Simulation summary

| Crystal | Symmetry | Functional | abs. cross section per particle volume (small sphere in water, 400–700 nm) [μm²/μm³] | abs. cross section per particle volume (small sphere in water, 700–1350 nm) [μm²/μm³] |
|---|---|---|---|---|
| CaRuGe | P4/nmm | DFT-r2SCAN | 16 | 5.3 |
| BaNi2SnSb | P4/nmm | DFT-r2SCAN | 22 | 9.1 |
| TiRhZn | P3̄m1 | DFT-r2SCAN | 13 | 4.0 |
| Ca₃Pt₇Zn₂ | R3̄m | DFT-r2SCAN | 17 | 4.8 |